lanthanum scandium silicide (LaScSi4) (Pbam)
functional: r2SCAN
PDOS(E_F) of lanthanum 5d orbitals per eV per atom of La: 0.35
PDOS(E_F) of lanthanum 4f orbitals per eV per atom of La: 0.13
PDOS(E_F) of scandium 3d orbitals per eV per atom of Sc: 0.41
PDOS(E_F) of silicon 3p orbitals per eV per atom of Si: 0.18

gamma-Na2BeF4 (Pnma)
functional: r2SCAN
phonon free energy at 50 K: 61 meV atom⁻¹
phonon free energy at 100 K: 60 meV atom⁻¹
phonon free energy at 200 K: 49 meV atom⁻¹
phonon free energy at 298 K: 30 meV atom⁻¹
phonon free energy at 600 K: -65 meV atom⁻¹
phonon free energy at 1000 K: -247 meV atom⁻¹

LiSr2(CN2)I3 (Fd-3m)
functional: r2SCAN
per-axis rms displacement of Li atoms from equilibrium at 0 K: 0.110 Å
per-axis rms displacement of Sr atoms from equilibrium at 0 K: 0.047 Å
per-axis rms displacement of C atoms from equilibrium at 0 K: 0.059 Å
per-axis rms displacement of N atoms from equilibrium at 0 K: 0.065 Å
per-axis rms displacement of I atoms from equilibrium at 0 K: 0.047 Å

yttrium carbide (Y9C) (Cmcm)
functional: r2SCAN
theoretical density: 4.41 g/cm³
ΔE vs. competing phases: 23 meV atom⁻¹
E_coh per atom: 4.57 eV per atom
electronic density of states at the Fermi level N(E_F): 0.67 per eV per atom